First-principles data

Formula; Symmetry; Case; Method; Result
defect chalcopyrite CdAl2Te4; -; carriers: electrons; HSE06 with spin-orbit coupling where it matters, over all directions; conduction-band effective mass 0.23 mₑ
CsBa2Zn2F9; R3m; -; r2SCAN meta-GGA; "in-plane electron effective mass m*_ab 0.49 mₑ; conduction-band effective mass along c 0.56 mₑ"
matlockite-type praseodymium oxychloride; -; free carriers (electrons); r2SCAN with spin–orbit coupling; (S²σ/τ)_max at T = 600 K subject to abs(S) ≥ 100 μV/K 8.7 ×10¹⁰ W/(m K² s)
InSbSe2; R-3m, #166; holes; HSE06 with spin–orbit coupling; (S²σ/τ)_max at T = 600 K subject to abs(S) ≥ 100 μV/K 86 ×10¹⁰ W/(m K² s)
SrScAu2; P4/mmm; -; r2SCAN meta-GGA; DOS(E_F) 0.80 per eV per atom
Y3Ga5O12 garnet; -; gallium self-interstitial (Ga(i)), in the growth that favours it most; r2SCAN with HSE06 band edges; "formation energy in the +3 charge state with the Fermi level at the valence band maximum -6.05 eV; formation energy in the +1 charge state with the Fermi level at the valence band maximum 1.76 eV; formation energy in the 0 charge state with the Fermi level at the valence band maximum 7.08 eV"
lanthanum yttrium sulfide (LaYS3); Pnma, #62; -; r2SCAN meta-GGA; "position of the strongest infrared absorption band 210 cm⁻¹; band strength A of the most intense IR absorption 937 km/mol; total infrared absorption intensity 2862 km/mol; highest polar LO phonon frequency 333 cm⁻¹"
YZrAs; P4/nmm; -; r2SCAN meta-GGA; "largest site-resolved magnetic moment 0.18 μB; μ_0M 0.10 T; magnitude of the spin polarisation of the Fermi-level density of states 22 %; E(lowest non-FM order) − E(FM) 13 meV per magnetic atom"
Cs3KCdCl6; R-3c, #167; -; r2SCAN+rVV10; "formation energy relative to the convex hull 0.0 meV per atom; cohesive energy (E_coh) 3.26 eV atom⁻¹; density ρ 3.45 g/cm3"
Mg4AgAu5; P4/mmm, #123; -; r2SCAN meta-GGA; "mean Bader atomic volume of magnesium 5.6 Å^3; mean Bader atomic volume of silver 16.5 Å^3; mean Bader atomic volume of gold 27.1 Å^3"
Sr2Hf7O16; R-3, #148; -; r2SCAN meta-GGA; "mean Bader charge on strontium atoms 1.62 e; mean Bader charge on hafnium atoms 2.72 e; mean Bader charge on oxygen atoms -1.39 e"
TiNi6Pd; P4/mmm; -; r2SCAN meta-GGA; "magnitude of the Pd quadrupole coupling constant 0.744 MHz; Pd NQR frequency ν_NQR (highest line) 0.223 MHz"
CuAuAl4; P4/mmm, #123; -; r2SCAN meta-GGA; "Cu 3d partial density of states at the Fermi level per eV per Cu atom 0.048; Au 5d partial density of states at the Fermi level per eV per Au atom 0.049; Al 3p partial density of states at the Fermi level per eV per Al atom 0.30"
Y4PtAl3; Pmm2; -4.5% biaxial strain in the (010) plane; MACE-MPA-0 (machine-learned potential); "strain-induced change in total energy 28.73 meV per atom; average in-plane stress (tensile positive) -4.727 GPa"
Y3Ni4B4C3; I4/mmm, #139; -; r2SCAN meta-GGA; "relative increase in electrical resistivity with temperature at 300 K 0.45 % per K; specific electrical resistance at 77 K 3.0 μΩ·cm; 300 K resistivity of a 8 nm line along the most conductive of the three axes 44 μΩ·cm; current-weighted electron mean free path at 300 K 7.0 nm; Drude momentum relaxation time at 300 K 14 fs; electronic thermal conductivity κ_e at 300 K estimated using the Wiedemann-Franz law 22 W/(m K)"
Ca2HfPt4Si3; P-4m2, #115; -; r2SCAN meta-GGA; "bare intraband plasma frequency ħω_p 3.48 eV; lowest bare plasma energy over all polarisations 2.68 eV; energy of the lowest plasmon mode 15.64 eV; localised surface plasmon Q factor (−ε_1/ε_2) for 633 nm light 0.00; solar absorptance of an opaque sample 46 %; VLT (10 nm film) 39 %"